Simulation summary

## interface between crystalline NiRh and a-Al2O3
DFT (r2SCAN) results
remark: a learned potential made the glass
work function of the separated electrode: 4.957 eV
unrelaxed W_ad: 1.166 J/m2

## monoclinic Sr3Sc2MoO9 (C2/m)
DFT (r2SCAN) results
average partial charge on strontium by Bader partitioning: 1.63 e
average partial charge on scandium by Bader partitioning: 2.07 e
average partial charge on molybdenum by Bader partitioning: 2.88 e
average partial charge on oxygen by Bader partitioning: -1.32 e

## Hg0.375Cd0.125Mg0.5Te/Hg0.4375Cd0.5625Te on CdTe(001)
HSE06 + SOC results
electron barrier from the first layer into the second layer: -0.480 eV
hole barrier from the first layer into the second layer: -0.318 eV
computed E_g(first layer): 1.31 eV
computed E_g(second layer): 0.516 eV

## monoclinic MoAs2O7 (P2_1/c)
DFT (r2SCAN) results
bulk modulus B: 21 GPa

## orthorhombic GaIrS (Pmn2_1), (011) surface, half a layer of Ga termination above S, from the bulk band edges
hybrid DFT (HSE06) results
conduction band minimum below the vacuum level: 3.68 eV

## monoclinic Sc3InSn2 (C2/c)
DFT (r2SCAN) results
Sc 3d electron count per atom (filled states): 1.9
normalized first moment of the occupied Sc 3d projected density of states about E_F: -1.41 eV
In 5s electron count per atom (filled states): 1.2
normalized first moment of the occupied In 5s projected density of states about E_F: -5.42 eV
In 5p electron count per atom (filled states): 2.4
normalized first moment of the occupied In 5p projected density of states about E_F: -2.32 eV

## YZnPO (R-3m), Y on Zn's site
hybrid DFT (HSE06) results
remark: further charges may be stable
transition level (-/+) above E_v: 1.64 eV
transition level (-/+) below E_c: 0.40 eV

## MnSeTe, 2D slab, bilayer, parallel stacking, Se over Te
rVV10 results
computed energy band gap: 0.00 eV

## L12 FePd3, at a pressure of 2.5 GPa
r2SCAN+rVV10 results
net magnetization: 1.10 μ_B/atom
lab value: FePd3 (Cu3Au type, Pm-3m) at ambient pressure: saturation moment per atom 1 μB (approximate value)

## tetragonal TaVO4 (I4_1md)
DFT (r2SCAN) results
elastic shear modulus: 108 GPa
elastic modulus: 280 GPa

## tetragonal Mg3ZnO4 (P4/mmm), Al_Mg, 1a position with (x, y, z) = (0, 0, 0)
DD-RSH-CAM results
donor level (0/+) above E_v: 6.46 eV
donor level (0/+) below E_c: 0.03 eV

## AgInGeSe4 (I-4), +1.5% uniaxial strain along [001]
DFT (PBEsol) results
average volume per atom: 25.5 A^3/atom

## hexagonal Ti2In2N (P6_3/mmc)
DFT (r2SCAN) results
average volume per atom: 16.5 A^3/atom

## monoclinic Hg3TeSe2 (Cc)
r2SCAN + SOC results
remark: The undoped crystal's own electrons and holes change the coefficient by 10 μV/K or more up to 10¹⁹ per cm³ at 300 K, up to 10²⁰ at 600 K and up to 10²⁰ at 900 K, and the second set's often at heavier doping and lower temperature too. Those values, of which some even have their sign reversed, hang on the gap, and on giving electrons and holes the same relaxation time. r2SCAN can close a real gap. HSE06 gives these bands a gap of 0.01 eV
undoped Seebeck coefficient along the third-best conducting direction at 300 K: -64 uV/K
undoped Seebeck coefficient along the third-best conducting direction at 600 K: -58 uV/K
undoped Seebeck coefficient along the third-best conducting direction at 900 K: -53 uV/K

## LiZrPt (Cmcm)
DFT (r2SCAN) results
electric field gradient (EFG) V_zz at lithium nuclei: 0.21 ×10²¹ V/m²
Li-site field-gradient asymmetry parameter: 0.87
size of the Li NMR quadrupolar coupling C_Q: 0.207 MHz
highest NQR transition frequency for Li: 0.116 MHz
electric field gradient (EFG) V_zz at zirconium nuclei: 4.32 ×10²¹ V/m²
Zr-site field-gradient asymmetry parameter: 0.78

## rhombohedral Ag6NpCl12 (R-3)
r2SCAN+U results
μ_0M: 0.073 T
spin polarization at E_F: 6 %